{"compound": "BiAsO4", "space_group": "P21/c", "method": "DD-RSH-CAM with spin-orbit coupling", "calculated band-gap energy [eV]": 5.33}
{"compound": "Nb₃Mo₃AlSn", "space_group": "R3", "method": "r2SCAN+rVV10", "calculated band-gap energy [eV]": 0.00}